Simulation summary

[DFT (r2SCAN)] Hf₂O₇Pr₂ [#227]: V/N = 14 Å³ per atom
[DFT (PBEsol)] B₂Rh₅Sc₂Te [#127]: V/N = 14 Å³ per atom
[DFT (PBE)] perovskite barium hafnium sulfide: V/N = 25 Å³ per atom
[DFT (r2SCAN)] VO₂F (vanadium dioxide fluoride) [#7], non-spin-polarized: V/N = 13 Å³ per atom